{"formula": "PtPd3Ba3", "sg": "C2/m", "xc": "r2SCAN", "energy above the ground-state hull [meV per atom]": 100, "E_coh [eV/atom]": 4.04, "total DOS at the Fermi energy [per eV per atom]": 0.37, "unrenormalised electronic heat capacity coefficient [mJ/(mol K²)]": 6.16, "density [g cm⁻³]": 7.78, "formation energy per atom including spin-orbit coupling [eV/atom]": -0.586}
{"formula": "SnPt8Sr3", "sg": "R3m", "xc": "r2SCAN", "energy above the ground-state hull [meV per atom]": 55, "E_coh [eV/atom]": 5.29, "total DOS at the Fermi energy [per eV per atom]": 0.54, "unrenormalised electronic heat capacity coefficient [mJ/(mol K²)]": 15.4, "density [g cm⁻³]": 13.75, "formation energy per atom including spin-orbit coupling [eV/atom]": -0.745}